Calculated properties

| Crystal | Space group | System | Method | Result |
|---|---|---|---|---|
| ordered Mg0.2Cd0.8S0.6Se0.4 | R3m | - | r²SCAN | volume per atom 26 A^3/atom |
| Sc3RhSi3 | Pnma | - | r²SCAN | occupation n_3d per Sc atom 1.9; mean energy of the filled scandium 3d states measured from the Fermi level -2.00 eV; occupation n_4d per Rh atom 8.4; mean energy of the filled rhodium 4d states measured from the Fermi level -3.11 eV; occupation n_3p per Si atom 3.1; mean energy of the filled silicon 3p states measured from the Fermi level -3.28 eV |
| Li4GeS4 | Pnma | - | r²SCAN | average second-order on-site IFC of Li atoms 40 N/m; average second-order on-site IFC of Ge atoms 274 N/m; average second-order on-site IFC of S atoms 124 N/m |
| MnSe2O5 | Pbcn | - | r²SCAN+U shifted to the HSE06 gap | energy at which direct absorption first reaches 1 per micrometre 3.74 eV; calculated onset energy in excess of the band gap Eg 0.18 eV; energy at which direct absorption first reaches 10 per micrometre 5.01 eV; α_dir(589 nm) 0.00 per μm; theoretical maximum power conversion efficiency of a 0.5 μm thick solar cell from direct absorption 0.4 % |
| ordered Zn0.25Cd0.75As2 | P-3m1 | - | r²SCAN | volumetric mass density 6.509 g cm⁻³; avg. NN distance rNN 2.689 Å; lattice constant a 7.517 Å; c 5.224 Å; average distance between Cd and its 6 nearest neighbours 2.899 Å; average distance between Zn and its 6 nearest neighbours 2.815 Å |
| AgSnO(PO4) | C2/c | (100) surface, top layer O, then O and AgSnOP, from the bulk band edges | HSE06 | surface ionization potential 7.2 eV |
| In2Po5 | C2/m | - | LDA | volume per atom 36 A^3/atom |
| Sc2Ru3Al | Cmmm | - | r²SCAN | PDOS(EF) of scandium 3d orbitals per eV per atom of Sc 0.30; PDOS(EF) of ruthenium 4d orbitals per eV per atom of Ru 1.06; PDOS(EF) of aluminum 3p orbitals per eV per atom of Al 0.28 |
| ScMgCo4 | F-43m | - | r²SCAN | EFG Vzz (Sc) 0.00 ×10²¹ V/m²; EFG Vzz (Mg) 0.00 ×10²¹ V/m²; EFG Vzz (Co) -3.19 ×10²¹ V/m²; (Vxx − Vyy)/Vzz at the Co site 0.00; modulus of the cobalt nuclear quadrupole coupling e²Qq/h 32.4 MHz; highest ν_NQR(Co) 6.94 MHz |
| Sr2HgP2 | Cmc21 | - | HSE06 | calculated largest eigenvalue gap in the neighborhood of the Fermi level 1.070 eV; calculated E_LUMO − E_HOMO 1.070 eV |
| Sr2YTaO6 | P21/c | - | r²SCAN | volumetric mass density 6.38 g cm⁻³; ΔE vs. competing phases -45 meV per atom; cohesive energy 6.74 eV per atom |
| Ti3Mn2Ir | P4/mmm | - | r²SCAN | elastic stiffness constant C11 319 GPa; elastic stiffness constant C12 102 GPa; elastic stiffness constant C13 94.3 GPa; elastic stiffness constant C33 345 GPa; elastic stiffness constant C44 53.6 GPa; elastic stiffness constant C66 69.7 GPa |